vdW-DF-C09 gives monoclinic In3GaN3Sb (space group No. 6) a cell volume V (Z = 1) of 153.8 Å³.

r2SCAN+rVV10 predicts that orthorhombic ScGaS3 (space group No. 36) has a cell volume V of 434.4 Å³ and a number of formula units Z of 4.

SevenNet-l3i5 (machine-learned potential) predicts that tetragonal Sr2Au2CoO2Se2 (space group No. 139) has a cell volume V (18 atoms) of 325.7 Å³ and a volume per atom of 18.09 Å³.

LDA predicts that monoclinic SnGeO2 (space group No. 8) has a cell volume V of 247.4 Å³, a number of atoms in the cell of 16 and a volume per atom of 15.46 Å³.